{"formula": "Mo(PO4)F", "sg": "C2/m", "xc": "r2SCAN+U", "vibrational entropy (50 K) [J/(mol K)]": 7.7, "vibrational entropy (100 K) [J/(mol K)]": 28.7, "vibrational entropy (200 K) [J/(mol K)]": 76.3, "vibrational entropy (298 K) [J/(mol K)]": 118.3, "vibrational entropy (600 K) [J/(mol K)]": 214.2, "vibrational entropy (1000 K) [J/(mol K)]": 295.4}
{"formula": "ScAg4Sn", "sg": "P6/mmm", "xc": "r2SCAN meta-GGA", "energy above hull [meV/atom]": 105, "cohesive energy [eV/atom]": 3.27, "states at Fermi level [per eV per atom]": 0.33, "unenhanced Sommerfeld coefficient [mJ/(mol K²)]": 4.62, "density [g/cm³]": 8.50, "formation energy with spin-orbit coupling [eV/atom]": -0.145}
{"formula": "Hf2ZrMn", "sg": "Cmcm", "xc": "r2SCAN meta-GGA", "energy above hull [meV/atom]": 95, "cohesive energy [eV/atom]": 5.40, "states at Fermi level [per eV per atom]": 0.69, "unenhanced Sommerfeld coefficient [mJ/(mol K²)]": 6.52, "density [g/cm³]": 10.13, "formation energy with spin-orbit coupling [eV/atom]": 0.008}
{"formula": "Ba15CaHf16O48", "sg": "Cm", "case": "element: Ca", "xc": "a learned potential, harmonic, on a structure that the potential relaxed and DFT didn't", "zero-point energy by a learned potential [meV per atom]": 53.4, "vibrational entropy at 298 K by a learned potential [J/(mol K)]": 2032, "mean frequency of Ca's vibrations by a learned potential [cm⁻¹]": 131, "root-mean-square displacement of Ca along one axis at 298 K by a learned potential [Å]": 0.140}